{"formula": "RhIrBaB2", "sg": "I-4m2", "xc": "LDA", "volume of the unit cell (Z = 2) [Å³]": 168.1, "volume per atom [Å³]": 16.81}
{"formula": "Mg3Be2C5N10", "sg": "C2/m", "xc": "r²SCAN", "unit cell volume (40 atoms) [Å³]": 468.8}
{"formula": "Al4PAs3", "sg": "Pm", "xc": "optPBE-vdW", "unit cell volume [Å³]": 184.0, "number of formula units Z": 1}
{"formula": "CuMoTiHf", "sg": "P4mm", "xc": "PBEsol", "volume of the unit cell (Z = 1) [Å³]": 63.69, "volume per atom [Å³]": 15.92}
{"formula": "MoO2 (molybdenum(IV) oxide)", "sg": "Fm-3m", "xc": "SOGGA", "cell volume (12 atoms) [Å³]": 116.8}
{"formula": "Mg2Cd2ZnTe5", "sg": "R3m", "xc": "r²SCAN+D3(BJ)-ATM", "unit-cell volume (hexagonal axes) [Å³]": 984.7, "number of formula units Z": 3}
{"formula": "SrZrO3 (strontium zirconium trioxide)", "sg": "P4/mbm", "xc": "r²SCAN", "conventional cell volume (Z = 2) [Å³]": 140.0}
{"formula": "Pt5NiCo6", "sg": "Immm", "xc": "r²SCAN", "volume of the conventional unit cell [Å³]": 310.8, "number of formula units Z": 2}
{"formula": "RhScH6", "sg": "R-3m", "xc": "r²SCAN", "conventional cell volume (hexagonal axes, 24 atoms) [Å³]": 175.3}
{"formula": "B1 strontium monoxide", "xc": "PBE", "cell volume V [Å³]": 140.2, "number of formula units Z": 4, "volume per atom [Å³]": 17.53}
{"formula": "ScAlO3 (scandium orthoaluminate)", "sg": "P2_1/m", "xc": "MACE-MPA-0 (machine-learned potential)", "volume of the conventional unit cell [Å³]": 121.9, "number of formula units Z": 2}
{"formula": "Al2NiCo3", "sg": "Cm", "xc": "HSE06", "remark": "doubtful", "volume of the unit cell (12 atoms) [Å³]": 149.2}
{"formula": "BaCu", "sg": "P63/mmc", "xc": "vdW-DF3-opt2", "unit cell volume (8 atoms) [Å³]": 273.1, "volume per atom [Å³]": 34.14}
{"formula": "Mg4CuGa", "sg": "I422", "xc": "PBEsol", "conventional cell volume [Å³]": 225.5, "number of atoms in the cell": 12}
{"formula": "2H-tungsten(IV) sulfide", "sg": "P6_3/mmc", "xc": "GFN1-xTB (tight binding)", "remark": "doubtful: it relaxed to a cell whose proportions differ from the given one's by over 8%", "cell volume (Z = 2) [Å³]": 102.5}
{"formula": "Ir8Fe", "sg": "I4/mmm", "xc": "r²SCAN", "conventional cell volume [Å³]": 252.2, "number of atoms in the cell": 18, "volume per atom [Å³]": 14.01}